According to DFT (r2SCAN), the Hf–Ti antisite pair in ordered Hf0.5Ti0.5N (P4/mmm) (charge: 0) has an energy to exchange two nearby atoms of -0.12 eV.

According to hybrid DFT (HSE06), indium monosulfide (InS) (P-6m2) has an electronic permittivity of 6.03, a refractive index of 2.46, a birefringence of 0.160, a reflectance below the gap of 0.177 and an electronic polarisability of 7.87 Å³ per formula unit.

At the r²SCAN+U level, HfMnO6Sr2 (C2/m) shows a sizes of spin moments (with spin-orbit coupling, Mn) of 2.57 μB.

According to DFT (r2SCAN), HfMn2Na3S6 (C2/m) has a sizes of spin moments (with spin-orbit coupling, Mn) of 4.06 μB.

According to r²SCAN+rVV10, FrNaHgSe2 (Cmme) has a nearest neighbours (Hg–Se) of 2.45 Å, a nearest neighbours (Na–Se) of 2.89 Å and a nearest neighbours (Fr–Se) of 3.83 Å.

At the DFT (r2SCAN) level, V8Ru (I4/mmm) shows a density of states within about 0.2 eV of the Fermi level of 1.201 states/eV per atom.

According to hybrid DFT (HSE06), Cu3O14P4 (P-1) has a calculated band gap of 1.83 eV.

According to DFT (r2SCAN), the (V_Ga–N_O) defect complex in β-gallium oxide (C2/m) (remark: N_O–v_Ga can rearrange into a lower defect; v_Ga(+1) can rearrange into a lower defect; the host may rearrange around v_Ga(+1); v_Ga can rearrange into a lower defect) has a binding energy (positive if they attract) (N_O(+3) + v_Ga(+1) → N_O–v_Ga(+4)) of 6.73 eV and a binding energy (positive if they attract) (N_O(+2) + v_Ga(+1) → N_O–v_Ga(+3)) of 5.82 eV.